DFT results

Task: estimate the r²SCAN's bands fitted to HSE06's (with spin-orbit coupling) result for CdAlSbSe (R3m) (temperature: 600, bands: hse06, doping: 19).
Answer: band gap of the bands used, in HSE06 with spin-orbit coupling, negative for an overlap 1.06 eV